{"compound": "Cs2Ni2PdS4 (cesium nickel palladium sulfide)", "space_group": "Fmmm", "method": "hybrid DFT (HSE06)", "calculated smallest valence-to-conduction band separation at the same k-point [eV]": 2.55, "calculated band gap with SOC [eV]": 2.28}
{"compound": "perovskite HoGaO3", "method": "hybrid DFT (HSE06)", "remark": "4f levels left out", "calculated smallest valence-to-conduction band separation at the same k-point [eV]": 5.81}
{"compound": "CrSb(SeO3)4", "space_group": "P2_1/c", "method": "hybrid DFT (HSE06)", "calculated smallest valence-to-conduction band separation at the same k-point [eV]": 4.05, "calculated band gap with SOC [eV]": 3.97}
{"compound": "YInO3 (yttrium indium oxide)", "space_group": "I2_12_12_1", "method": "hybrid DFT (HSE06)", "calculated smallest valence-to-conduction band separation at the same k-point [eV]": 3.73, "calculated density [g/cm^3]": 5.99, "decomposition energy (negative if stable) [meV atom⁻¹]": 35}
{"compound": "Rb6MgF8 (rubidium magnesium fluoride)", "space_group": "Fm-3m", "method": "DFT (r2SCAN)", "calculated smallest valence-to-conduction band separation at the same k-point [eV]": 5.69}
{"compound": "Mg2Rh3O8 (magnesium rhodium oxide)", "space_group": "C2/m", "method": "hybrid DFT (HSE06)", "calculated smallest valence-to-conduction band separation at the same k-point [eV]": 0.81}
{"compound": "Hg(OH)F", "space_group": "P2_12_12_1", "method": "hybrid DFT (HSE06)", "calculated smallest valence-to-conduction band separation at the same k-point [eV]": 3.40, "calculated density [g/cm^3]": 7.28, "decomposition energy (negative if stable) [meV atom⁻¹]": -47}
{"compound": "CaHgO2 (calcium mercury oxide)", "space_group": "R-3m", "method": "hybrid DFT (HSE06)", "calculated smallest valence-to-conduction band separation at the same k-point [eV]": 4.25}